First-principles data

Calculations on monoclinic Li2HgSiS3Se [Cm] (Cm site ordering, fraction of unlike pairs = 50%) with vdW-DF-C09 (remark: doubtful: it includes the strain energy of another functional's geometry) yield a total energy minus that of the Cm configuration in which 67% of pairs are unlike of 12.66 meV/atom.